Computed values

| compound | symmetry | case | functional | result | experiment |
|---|---|---|---|---|---|
| Nb2TiMo4 | R3m | - | SevenNet-l3i5 (machine-learned potential) | Voigt–Reuss–Hill shear modulus 37.40 GPa; modulus of elasticity (Hill average) 105.9 GPa; single-crystal elastic constant C11 261.4 GPa; single-crystal elastic constant C12 190.6 GPa; single-crystal elastic constant C13 180.5 GPa; single-crystal elastic constant C33 256.6 GPa | - |
| InAl2N3 | Cmc2_1 | - | r²SCAN | EFG Vzz (In) 3.92 ×10²¹ V/m²; asymmetry parameter of the electric field gradient at In 0.35; abs(CQ) for In 73.2 MHz; highest In NQR frequency 12.1 MHz; EFG Vzz (Al) 0.28 ×10²¹ V/m²; asymmetry parameter of the electric field gradient at Al 0.41 | - |
| A15 trimolybdenum silicide | - | Bi_Mo, on 1 of 24 sublattice sites | r²SCAN | density of states within about 0.4 eV of the Fermi energy 0.501 states/eV per atom | - |
| Mg2ScAl3O8 | Cm | - | r²SCAN | static dielectric constant ε0 17.7 | - |
| VTeF2 | P2/c | - | r2SCAN+U+rVV10 | avg. Bader charge (V) 1.62 e; avg. Bader charge (Te) 0.01 e; avg. Bader charge (F) -0.82 e | - |
| hatchite (TlAgPbAs2S5) | - | - | r2SCAN+rVV10 | ΔE_hull 0.0 meV per atom; cohesion energy 3.36 eV per atom; density ρ 5.78 g/cm3; ΔEf with SOC -0.307 eV per atom | density = 5.81 g/cm³ (hatchite) |
| Rb7GdFe6O2(PO4)8 | P-1 | - | r2SCAN+U | spin splitting between the valence band edges 0.11 eV; energy separation between the spin-up and spin-down conduction band minima 0.01 eV | - |
| Ra2NbVO6 | I4/mmm | - | r2SCAN+U | calculated band gap 0.65 eV | - |